We ran r2SCAN+rVV10 on (C6H10N2)Br2 in P-1 and found that its hole effective mass along a direction 21° from [11−1] is 2.5 m₀, its hole effective mass along a direction 7° from [111] is 5.5 m₀ and its hole effective mass along a direction 17° from [1−10] is 7.7 m₀.